Within r2SCAN, ZnAl4SiAs6(105) surface (space group I-42d) (remark: may be polar) is found to have a surface energy of 0.95 J m⁻².
Within r2SCAN, ScIn(BO3)2(10-17) surface (space group R-3) is found to have a surface energy of 1.19 J m⁻².
TlBC4N4(112) surface (space group I4_1/a) was studied in r2SCAN, where its surface energy equals 0.13 J m⁻².
CaSiN2(110) surface (space group I-42d) (film 3.7 angstroms in thickness) was studied in HSE06, where its surface energy equals 1.56 J m⁻².
Within r2SCAN+U, La2NiScO6(10-1) surface (space group P2_1/c) (top layer O, then O and O) is found to have a surface energy of 1.30 J m⁻².
The (103) surface of AgCu2AsS4 (space group I-42m) was studied in r2SCAN+rVV10, where its surface energy equals 0.56 J m⁻².
The (101) surface of MgHf2Ir3 (space group P4/mmm) (6.0 Å film) was studied in r2SCAN, where its surface energy equals 2.39 J m⁻².
hcp Hf(11-22) surface was studied in r2SCAN, where its surface energy equals 2.20 J m⁻².
The (20-1) surface of Bi2AsS2 (space group C2/m) (ending in Bi over S) was studied in r2SCAN+rVV10, where its surface energy equals 0.33 J m⁻².
The (0001) surface of Ba2H3Br (space group P-3m1) was studied in r2SCAN, where its surface energy equals 0.42 J m⁻².
Rb4Ga4Ge19(310) surface (space group P-43n) was studied in r2SCAN (remark: may be polar), where its surface energy equals 0.85 J m⁻².
Within r2SCAN, BiScMoO6(0001) surface (space group P-31c) (top layer a half layer of Bi, then 3 O) is found to have a surface energy of 0.29 J m⁻².
Within r2SCAN, the (111) surface of Mn5Fe3 (space group Cmmm) is found to have a surface energy of 2.19 J m⁻².
Ca4AsNSe(110) surface (space group I4mm) (top layer a half layer of Ca, then Ca2AsNSe) was studied in r2SCAN, where its surface energy equals 0.77 J m⁻².
Within r2SCAN+rVV10, CsAuTe(001) surface (space group Pmma) (top layer CsTe, then 2 Au) is found to have a surface energy of 0.18 J m⁻².
Within r2SCAN, the (101) surface of Ba2CaWO6 (space group I4/m) is found to have a surface energy of 1.17 J m⁻².
Within r2SCAN+SOC, WPd3(100) surface (space group Pmmn) (film 9.0 angstroms in thickness) (remark: doubtful: it includes the strain energy of another functional's geometry) is found to have a surface energy of 2.02 J m⁻².
Ti2CuAl3(10-10) surface (space group P6_3/mmc) (film 13.3 angstroms in thickness) was studied in r2SCAN+D3(BJ) (remark: doubtful: it includes the strain energy of another functional's geometry), where its surface energy equals 2.18 J m⁻².
Within HSE06, BaSrPt(110) surface (space group F-43m) (film 15.8 angstroms in thickness) (remark: doubtful: it includes the strain energy of another functional's geometry) is found to have a surface energy of 0.42 J m⁻².
MnFeTe2(001) surface (space group P-4m2) (top layer Te, then MnFe) was studied in r2SCAN+rVV10, where its surface energy equals 0.17 J m⁻².
Ba2LaCu2TaO8(102) surface (space group P4/mmm) was studied in r2SCAN (remark: perhaps lowered by a distortion), where its surface energy equals 1.10 J m⁻².
åkermanite-type Sr2CoSi2O7(101) surface (top layer O (out of 3 O), then Sr, 2 O (out of 3 O) and Si) was studied in r2SCAN+U, where its surface energy equals 0.99 J m⁻².
Within r2SCAN, the (001) surface of Y4PtTe (space group Pnma) is found to have a surface energy of 0.75 J m⁻².
Within r2SCAN, Ti6TlBi(110) surface (space group Pm-3) is found to have a surface energy of 1.65 J m⁻².